[HSE12] V2MoNi [P4/mmm] (remark: doubtful: the cells may be in different spin or electronic states, so their differences needn't come from the stated change): unit cell volume (Z = 1) = 51.62 Å³
[HSE06 hybrid DFT] In₂₄Sc₇BiS₄₈ [R3]: unit cell volume (hexagonal axes, 240 atoms) = 5302 Å³, volume per atom = 22.09 Å³
[r2SCAN meta-GGA] hexagonal niobium diboride: unit-cell volume (Z = 1) = 27.69 Å³
[r2SCAN meta-GGA] Ta₅Sb [P2/m]: cell volume = 110.4 Å³, number of atoms in the cell = 6
[Stillinger-Weber (force field)] Cd₇HgS₆Te₂ [P3m1]: conventional cell volume = 430.5 Å³, number of atoms in the cell = 16, volume per atom = 26.91 Å³
[DFT (PBE)] AlScN₂ [P3m1]: unit-cell volume (4 atoms) = 50.29 Å³
[r2SCAN meta-GGA] Ga₁₂CrDy₄ [Im3̄m]: unit cell volume (Z = 2) = 632.7 Å³
[r2SCAN meta-GGA] Ti6InSi [P-6m2]: unit cell volume = 133.7 Å³, number of formula units Z = 1, volume per atom = 16.71 Å³
[DFT (PBEsol)] rhombohedral bismuth: unit cell volume (hexagonal axes) = 206.6 Å³, number of atoms in the cell = 6
[SevenNet-0 (machine-learned potential)] Mg₃CaTe₈ [R3̄]: volume of the conventional unit cell (hexagonal axes) = 1131 Å³, number of formula units Z = 3
[r2SCAN meta-GGA] Pd5CuAu4 [P4/mmm]: unit cell volume = 155.8 Å³, number of atoms in the cell = 10
[r²SCAN+D3] EuTeS₃ [P2₁/m]: cell volume = 252.2 Å³, number of atoms in the cell = 10, volume per atom = 25.22 Å³
[r2SCAN meta-GGA] Sc₂SbSe [C2/m]: volume of the conventional unit cell = 182.9 Å³, number of atoms in the cell = 8, volume per atom = 22.86 Å³
[PET-MAD-S 1.6 (machine-learned potential)] ZnRh2O4 [Fd-3m]: cell volume (56 atoms) = 618.6 Å³
[r2SCAN meta-GGA] Pr7Pt3 [P63mc]: cell volume V = 595.2 Å³, number of formula units Z = 2, volume per atom = 29.76 Å³
[r2SCAN meta-GGA] CuAuTi₄ [P4/mmm]: unit cell volume = 96.52 Å³, number of formula units Z = 1, volume per atom = 16.09 Å³